Q: What does PBEsol+DMFT give for tetragonal Ni₄Cu (I4/m)?
A: The γ is 92.85 mJ/(mol K²).

Task: estimate the PBEsol+DMFT result for monoclinic MoP₄ (C2/m).
Answer: γ 4.880 mJ/(mol K²)

Task: estimate the PBEsol+DMFT result for hexagonal V₂CrB₆ (P6/mmm).
Answer: γ 16.353 mJ/(mol K²)

Q: What does PBEsol+DMFT give for HfTiAs (P-62m)?
A: The γ is 7.017 mJ/(mol K²).

Q: What does PBEsol+DMFT give for YPtPdIn (F-43m)?
A: The γ is 4.528 mJ/(mol K²).

Task: estimate the PBEsol+DMFT result for MoGe2 (P6222) (+0.75% biaxial strain in the (0001) plane).
Answer: γ 1.131 mJ/(mol K²)

Q: What does PBEsol+DMFT give for orthorhombic VWN (Imma)?
A: The γ is 4.014 mJ/(mol K²).

Task: estimate the PBEsol+DMFT result for orthorhombic Co₃Ga₂Ge (Cmmm).
Answer: γ 33.096 mJ/(mol K²)

Q: What does PBEsol+DMFT give for hexagonal Nb₂CrFe₃ (P6₃/mmc) (uniaxially strained by -1.2% along [0001])?
A: The γ is 37.332 mJ/(mol K²).

Task: estimate the PBEsol+DMFT result for tetragonal Mo₃Al₄ (I4/mmm) (using the Fe₃Al₄ cell parameters).
Answer: γ 12.691 mJ/(mol K²)

Task: estimate the PBEsol+DMFT result for MgV2O4 (Cmcm) (remark: not the ground state).
Answer: γ 74.55 mJ/(mol K²)

Task: estimate the PBEsol+DMFT result for Ti4IrAg (P4/mmm).
Answer: γ 8.820 mJ/(mol K²)

Task: estimate the PBEsol+DMFT result for orthorhombic MnFe (Cmmm).
Answer: γ 14.512 mJ/(mol K²)

Q: What does PBEsol+DMFT give for rhombohedral Rh₃Te₂ (R32)?
A: The γ is 8.770 mJ/(mol K²).

Q: What does PBEsol+DMFT give for tetragonal Pd₄S (P4̄2₁c)?
A: The γ is 5.985 mJ/(mol K²).

Q: What does PBEsol+DMFT give for CuVO3 (Im-3)?
A: The γ is 26.895 mJ/(mol K²).

Task: estimate the PBEsol+DMFT result for TiAgAl3 (P3m1).
Answer: γ 8.715 mJ/(mol K²)

Q: What does PBEsol+DMFT give for tetragonal Ti₂As (I4/mmm)?
A: The γ is 6.207 mJ/(mol K²).

Q: What does PBEsol+DMFT give for orthorhombic ZrTi₂N (Cmmm)?
A: The γ is 3.896 mJ/(mol K²).

Task: estimate the PBEsol+DMFT result for trigonal Na₂TiAlTe₄ (P3̄m1) ((2+2) SL).
Answer: γ 21.768 mJ/(mol K²)

Task: estimate the PBEsol+DMFT result for cubic Co₃PtN (Pm3̄m) ((001)-plane biaxial strain: +1%).
Answer: γ 92.50 mJ/(mol K²)

Task: estimate the PBEsol+DMFT result for hexagonal Ti₂SnP (P6₃/mmc).
Answer: γ 12.664 mJ/(mol K²)

Task: estimate the PBEsol+DMFT result for rhombohedral LaNiSi₂ (R3̄m) (using the SrNiSi₂ cell parameters).
Answer: γ 3.788 mJ/(mol K²)

Task: estimate the PBEsol+DMFT result for rhombohedral Rh₄Co (R3̄m).
Answer: γ 31.285 mJ/(mol K²)